Calculations on ZrBr4 (C2/c, no. 15) with r²SCAN+rVV10 yield a nearest neighbours (Zr–Br) of 2.48 Å.

With r²SCAN+rVV10, we obtain for C26H34Cl2N6O4 (P-1) a nearest neighbours (H–O) of 0.97 Å, a nearest neighbours (H–N) of 1.03 Å, a nearest neighbours (C–H) of 1.08 Å, a nearest neighbours (C–N) of 1.32 Å, a nearest neighbours (C–C) of 1.36 Å and a nearest neighbours (H–Cl) of 2.16 Å.

Calculations on C11H10AuCl4N (P-1, no. 2) with r²SCAN+rVV10 yield a nearest neighbours (N–H) of 1.02 Å, a nearest neighbours (H–C) of 1.08 Å, a nearest neighbours (C–C) of 1.38 Å and a nearest neighbours (Au–Cl) of 2.30 Å.

With r2SCAN, we obtain for TlCd2F5 (Cmcm, no. 63) a nearest neighbours (Cd–F) of 2.21 Å and a nearest neighbours (Tl–F) of 2.61 Å.

Calculations on PdSe2 (P2_1/c, no. 14) with r²SCAN+rVV10 yield a nearest neighbours (Se–Se) of 2.40 Å and a nearest neighbours (Pd–Se) of 2.45 Å.

With r²SCAN+rVV10, we obtain for NbS3 (P21/m) a nearest neighbours (S–S) of 2.33 Å and a nearest neighbours (Nb–S) of 2.51 Å.

Calculations on SrMgBe2H8 (P-3, no. 147) with r2SCAN yield a nearest neighbours (Be–H) of 1.42 Å, a nearest neighbours (Mg–H) of 1.91 Å and a nearest neighbours (Sr–H) of 2.62 Å.

Calculations on Hf4Co3Cu (Pmm2) with r2SCAN yield a nearest neighbours (Hf–Co) of 2.56 Å and a nearest neighbours (Co–Cu) of 2.59 Å.